Computed values

DFT-r2SCAN predicts that Rh$_{2}$Ge (space group P$\bar{6}$2m, hexagonal) has a cell volume V of 129.1 Å³, a number of formula units Z of 3 and a volume per atom of 14.35 Å³.